Computed values

| Compound | Symmetry | Method | Result |
|---|---|---|---|
| BrF4·2HF | No. 7 | r2SCAN+rVV10 | EFG tensor eigenvalue Vzz for Br -94.9 ×10²¹ V/m²; (Vxx − Vyy)/Vzz at the Br site 0.00; Br quadrupolar coupling constant CQ (absolute value) 708 MHz; highest-frequency Br NQR line 354 MHz |
| intermetallic BaCu2Zn3 | No. 63 | r2SCAN meta-GGA | EFG tensor eigenvalue Vzz for Ba -10.6 ×10²¹ V/m²; (Vxx − Vyy)/Vzz at the Ba site 0.06; Ba quadrupolar coupling constant CQ (absolute value) 60.6 MHz; highest-frequency Ba NQR line 30.3 MHz; EFG tensor eigenvalue Vzz for Cu -2.46 ×10²¹ V/m²; (Vxx − Vyy)/Vzz at the Cu site 0.43 |
| intermetallic LaIr4In | No. 216 | r2SCAN meta-GGA | EFG tensor eigenvalue Vzz for La 0.00 ×10²¹ V/m²; EFG tensor eigenvalue Vzz for In 0.00 ×10²¹ V/m² |
| RbNaZrCl6 | P-31c | r2SCAN+rVV10 | EFG tensor eigenvalue Vzz for Cl 5.94 ×10²¹ V/m²; (Vxx − Vyy)/Vzz at the Cl site 0.11; Cl quadrupolar coupling constant CQ (absolute value) 11.7 MHz; highest-frequency Cl NQR line 5.88 MHz |
| RaUBr6 (radium uranium bromide) | No. 9 | r2SCAN+rVV10 | EFG tensor eigenvalue Vzz for Ra 8.33 ×10²¹ V/m²; (Vxx − Vyy)/Vzz at the Ra site 0.13 |
| Cs3PbGe2Br9 | P-3m1 | r2SCAN+rVV10 | EFG tensor eigenvalue Vzz for Pb -0.72 ×10²¹ V/m²; (Vxx − Vyy)/Vzz at the Pb site 0.00; EFG tensor eigenvalue Vzz for Ge 0.021 ×10²¹ V/m²; (Vxx − Vyy)/Vzz at the Ge site 0.00; Ge quadrupolar coupling constant CQ (absolute value) 0.098 MHz; highest-frequency Ge NQR line 0.016 MHz |
| intermetallic Mg2HfZr | No. 11 | r2SCAN meta-GGA | EFG tensor eigenvalue Vzz for Hf 15.8 ×10²¹ V/m²; (Vxx − Vyy)/Vzz at the Hf site 0.09; Hf quadrupolar coupling constant CQ (absolute value) 1288 MHz; highest-frequency Hf NQR line 276 MHz; EFG tensor eigenvalue Vzz for Zr 6.79 ×10²¹ V/m²; (Vxx − Vyy)/Vzz at the Zr site 0.36 |
| TlCu2RuCl8 (thallium copper ruthenium chloride) | No. 2 | r2SCAN+U+rVV10 | EFG tensor eigenvalue Vzz for Ru 12.3 ×10²¹ V/m²; (Vxx − Vyy)/Vzz at the Ru site 0.18; Ru quadrupolar coupling constant CQ (absolute value) 137 MHz; highest-frequency Ru NQR line 40.9 MHz |
| intermetallic Nb2V3W6 | No. 12 | r2SCAN meta-GGA | EFG tensor eigenvalue Vzz for Nb 2.47 ×10²¹ V/m²; (Vxx − Vyy)/Vzz at the Nb site 0.11; Nb quadrupolar coupling constant CQ (absolute value) 19.1 MHz; highest-frequency Nb NQR line 3.18 MHz |
| intermetallic MnAu12Al6 | No. 148 | r2SCAN meta-GGA | EFG tensor eigenvalue Vzz for Mn 6.05 ×10²¹ V/m²; (Vxx − Vyy)/Vzz at the Mn site 0.00; Mn quadrupolar coupling constant CQ (absolute value) 48.3 MHz; highest-frequency Mn NQR line 14.5 MHz; EFG tensor eigenvalue Vzz for Al 1.15 ×10²¹ V/m²; (Vxx − Vyy)/Vzz at the Al site 0.62 |
| Cs4Ag6S5 (cesium silver sulfide) | No. 157 | r2SCAN+rVV10 | EFG tensor eigenvalue Vzz for Ag -22.2 ×10²¹ V/m²; (Vxx − Vyy)/Vzz at the Ag site 0.06 |
| intermetallic YbGaAl | No. 194 | r2SCAN meta-GGA | EFG tensor eigenvalue Vzz for Ga 5.39 ×10²¹ V/m²; (Vxx − Vyy)/Vzz at the Ga site 0.00; Ga quadrupolar coupling constant CQ (absolute value) 22.3 MHz; highest-frequency Ga NQR line 11.2 MHz; EFG tensor eigenvalue Vzz for Al 2.46 ×10²¹ V/m²; (Vxx − Vyy)/Vzz at the Al site 0.00 |
| Cd(O2)Cl2 | No. 12 | r2SCAN+rVV10 | EFG tensor eigenvalue Vzz for Cd 1.86 ×10²¹ V/m²; (Vxx − Vyy)/Vzz at the Cd site 0.00; EFG tensor eigenvalue Vzz for Cl -3.04 ×10²¹ V/m²; (Vxx − Vyy)/Vzz at the Cl site 0.03; Cl quadrupolar coupling constant CQ (absolute value) 6.01 MHz; highest-frequency Cl NQR line 3.00 MHz |
| intermetallic SrMgAg4 | No. 216 | r2SCAN meta-GGA | EFG tensor eigenvalue Vzz for Sr 0.00 ×10²¹ V/m²; EFG tensor eigenvalue Vzz for Mg 0.00 ×10²¹ V/m²; EFG tensor eigenvalue Vzz for Ag -7.80 ×10²¹ V/m²; (Vxx − Vyy)/Vzz at the Ag site 0.00 |
| Cs2NaTlF6 | Fm-3m | r2SCAN meta-GGA | EFG tensor eigenvalue Vzz for Cs 0.00 ×10²¹ V/m²; EFG tensor eigenvalue Vzz for Na 0.00 ×10²¹ V/m²; EFG tensor eigenvalue Vzz for Tl 0.00 ×10²¹ V/m²; EFG tensor eigenvalue Vzz for F 9.75 ×10²¹ V/m²; (Vxx − Vyy)/Vzz at the F site 0.00 |
| LaSnSb (lanthanum tin antimonide) | No. 63 | r2SCAN+rVV10 | EFG tensor eigenvalue Vzz for Sb 36.4 ×10²¹ V/m²; (Vxx − Vyy)/Vzz at the Sb site 0.85; Sb quadrupolar coupling constant CQ (absolute value) 478 MHz; highest-frequency Sb NQR line 130 MHz |